Calculated properties

Task: estimate the r2SCAN result for tantalum(V) oxide (Cm).
Answer: SOC-corrected cohesive energy 7.21 eV per atom
Experimentally, Ta2O5 (phase not stated) has a cohesive energy of 7.16 eV per atom (atomization enthalpy at 298 K, from measured heats, thermochemical cycle).

Q: What does r2SCAN give for WKO2F3 (Imma)?
A: The SOC-corrected cohesive energy is 5.16 eV per atom.

Task: estimate the r2SCAN result for IrNaK3O6 (R-3c).
Answer: SOC-corrected cohesive energy 3.76 eV per atom

Task: estimate the r2SCAN result for HfO2 (Pbcn).
Answer: SOC-corrected cohesive energy 7.67 eV per atom
Experiment gives HfO2 (monoclinic, P21/c) a cohesive energy of 7.81 eV per atom (atomization enthalpy at 298 K, thermochemical cycle).